{"compound": "RuWMo2CN", "space_group": "C2", "method": "LDA", "remark": "doubtful: it includes the strain energy of another functional's geometry", "energy relative to the composition-weighted average of Mo3RuCN and W3RuCN in their Imm2 forms [meV/atom]": 10.33}